DFT results

Q: What does rVV10 give for Hf2SnSe6 (P-3m1, no. 164) (under biaxial strain of +1.5% in the (0001) plane, other dimensions fixed)?
A: The lowest ω_opt(Γ) (< 0 if imaginary) is 16.22 1/cm.